{"compound": "MnSn5Se6", "space_group": "C2/m, no. 12", "method": "r2SCAN+rVV10 shifted to the HSE06 gap", "long-wavelength refractive index": 4.87, "high-frequency dielectric constant": 23.8, "589 nm refractive index": 5.54, "optical anisotropy Δn in the long-wavelength limit": 0.137, "birefringence at 589 nm": 0.283, "direct absorption edge (α = 1 μm⁻¹) [eV]": 0.67}
{"compound": "Ta4CoP", "space_group": "P4/mcc, no. 124", "system": "H_{i}^0 defect, 24-atom supercell, referenced to the pure elements", "method": "PBEsol", "defect formation enthalpy ΔHf [eV]": -0.12}
{"compound": "BaMo2TeO9", "space_group": "P21", "system": "at 300 K", "method": "r²SCAN", "lattice contribution to the thermal conductivity parallel to a [W/m-K]": 1.1, "lattice thermal conductivity along [010] [W/m-K]": 1.1, "lattice part of the thermal conductivity along c [W/m-K]": 0.87}
{"compound": "BaNi3", "space_group": "R-3m, no. 166", "system": "+2% uniaxial deformation along [0001], cell otherwise fixed", "method": "r²SCAN", "DOS within ~0.2 eV of EF [states/eV per atom]": 0.837, "Fermi-surface average of vF [10⁵ m/s]": 3.123, "E_strained − E_unstrained [meV per atom]": 3.043, "σ (uniaxial, tension positive) [GPa]": 2.495}
{"compound": "MgPtNiAl", "space_group": "F-43m, no. 216", "method": "HSE06", "theoretical VBM–CBM gap [eV]": 0.00}
{"compound": "CsBiSSe", "space_group": "R3m, no. 160", "method": "HSE06", "average electron effective mass [m₀]": 0.22}
{"compound": "ZnV2O6(001)/Si(111) stack, coincidence cell 3", "method": "r2SCAN+rVV10", "minimum distance across the interface d_min [Å]": 1.64}
{"compound": "Nb2SbO7F", "space_group": "Cmmm, no. 65", "system": "p-type transport", "method": "r2SCAN + SOC", "Seebeck coefficient at 900 K and a carrier concentration of 1e+18 cm⁻³ [μV/K]": 798, "Seebeck coefficient at 900 K and a carrier concentration of 1e+19 cm⁻³ [μV/K]": 600, "Seebeck coefficient at 900 K and a carrier concentration of 1e+20 cm⁻³ [μV/K]": 402, "Seebeck coefficient at 900 K and a carrier concentration of 1e+21 cm⁻³ [μV/K]": 207}